Calculated properties

| compound | symmetry | theory | spontaneous electric polarisation (Ps) [μC/cm2] |
|---|---|---|---|
| proton-ordered ice Ic (H2O) | - | r2SCAN+rVV10, at 0 K, by one route | 45.9 |
| Ge7Sb2Se10 | Cm, monoclinic | r2SCAN+rVV10, at 0 K, by one route | 55.1 |